Calculated properties

| formula | symmetry | functional | DOS effective mass m<sub>d</sub>* of the conduction band [m_e] | electron effective density of states (Nc) at room temperature [per cm³] | energy distance from the lowest conduction band to the next [eV] | hole effective mass [m_e] | hole DOS effective mass [m_e] | hole effective density of states (Nv) at room temperature [per cm³] |
|---|---|---|---|---|---|---|---|---|
| C<sub>21</sub>H<sub>15</sub>N<sub>3</sub>O | P-1 | r²SCAN+rVV10 | 14 | 1.3e+21 | 0.00 | 16 | 13 | 1.1e+21 |
| K2P2S6 | Immm | r²SCAN+rVV10 | 1.7 | 5.7e+19 | 0.72 | 1.0 | 3.2 | 1.4e+20 |